Simulation summary

| compound | space group | method | result |
|---|---|---|---|
| NbC | P6$_3$/mmc | PBE | cell volume (Z = 2) 45.02 Å³; volume per atom 11.25 Å³ |
| CsH$_2$N | P2$_1$/m | PET-MAD-S 1.6 (machine-learned potential) | cell volume (8 atoms) 140.5 Å³; volume per atom 17.56 Å³ |
| NbVNi$_2$ | Imma | PBEsol | cell volume 206.8 Å³; number of formula units Z 4; volume per atom 12.92 Å³ |
| Ag | Fm$\bar{3}$m | PBE | cell volume 71.28 Å³; number of atoms in the cell 4; volume per atom 17.82 Å³ |
| VMoPd$_{10}$ | C2/m | PET-OMat-S (machine-learned potential) | cell volume 361.4 Å³; number of formula units Z 2 |
| Hf2SbN2 | Fddd | r2SCAN | cell volume 1542 Å³; number of formula units Z 16; volume per atom 19.27 Å³ |
| Mg$_2$Cd$_4$S$_5$Se | Pmm2 | BEEF-vdW | cell volume 249.1 Å³; number of formula units Z 1 |
| GeS$_2$O$_8$ | C2/m | LDA | cell volume (22 atoms) 266.4 Å³; volume per atom 12.11 Å³ |
| YAu$_2$ | I4/mmm | B3LYP | cell volume 132.1 Å³; number of atoms in the cell 6 |
| MnGaP$_2$O$_8$ | C2 | PET-OMat-S (machine-learned potential) | cell volume 357.3 Å³; number of atoms in the cell 24 |
| Ti2Zr2N3 | C2/m | PBEsol | cell volume (14 atoms) 167.1 Å³; volume per atom 11.94 Å³ |
| rocksalt RbF | - | r2SCAN+D3 | cell volume 175.9 Å³; number of formula units Z 4 |